First-principles data

Na2InPuI6 in R3 | r2SCAN+rVV10 | NV (300 K): 7.1e+19 cm^-3 | VB1–VB2 splitting in the spin channel of the VBM: 0.09 eV | separation of the valence-band edges of the two spin channels: 0.17 eV
Cs2CeCu3F12 in R-3m | r²SCAN | NV (300 K): 6.2e+20 cm^-3 | VB1–VB2 splitting in the spin channel of the VBM: 0.04 eV | separation of the valence-band edges of the two spin channels: 0.07 eV
Cs2U3S8 in C2/m | r2SCAN+rVV10 | NV (300 K): 1.3e+20 cm^-3 | VB1–VB2 splitting in the spin channel of the VBM: 0.44 eV | separation of the valence-band edges of the two spin channels: 0.75 eV
PaUO4 in I41/amd | r2SCAN+U | NV (300 K): 9e+20 cm^-3 | VB1–VB2 splitting in the spin channel of the VBM: 0.00 eV
Rb4Y3PuSe8 in R-3m | r2SCAN+rVV10 | NV (300 K): 1.6e+20 cm^-3 | VB1–VB2 splitting in the spin channel of the VBM: 0.00 eV | separation of the valence-band edges of the two spin channels: 0.95 eV
Ca3FeCl8 in C222 | r2SCAN+U+rVV10 | NV (300 K): 5.3e+20 cm^-3 | VB1–VB2 splitting in the spin channel of the VBM: 1.21 eV | separation of the valence-band edges of the two spin channels: 0.66 eV
PbMn2F8 in I-42m | r2SCAN+U | NV (300 K): 2.7e+20 cm^-3 | VB1–VB2 splitting in the spin channel of the VBM: 0.66 eV | separation of the valence-band edges of the two spin channels: 1.35 eV
CsTiP2O7 in P2_1/c | r2SCAN+U | NV (300 K): 1.2e+21 cm^-3 | VB1–VB2 splitting in the spin channel of the VBM: 0.00 eV | separation of the valence-band edges of the two spin channels: 2.48 eV
Ca9Y3Co4O24 in P1 | r2SCAN+U | NV (300 K): 4.1e+20 cm^-3 | VB1–VB2 splitting in the spin channel of the VBM: 0.01 eV | separation of the valence-band edges of the two spin channels: 0.14 eV
Co2Mn3Fe(PO4)6 in P1 | r2SCAN+U | NV (300 K): 1.1e+20 cm^-3 | VB1–VB2 splitting in the spin channel of the VBM: 0.72 eV | separation of the valence-band edges of the two spin channels: 0.79 eV
GdBe2B4O8(BO3) in Pna2_1 | r²SCAN | NV (300 K): 8.5e+20 cm^-3 | VB1–VB2 splitting in the spin channel of the VBM: 0.00 eV | separation of the valence-band edges of the two spin channels: 0.00 eV
plutonium(IV) chloride (PuCl4) in Cmmm | r2SCAN+rVV10 | NV (300 K): 1.5e+20 cm^-3 | VB1–VB2 splitting in the spin channel of the VBM: 0.23 eV | separation of the valence-band edges of the two spin channels: 0.62 eV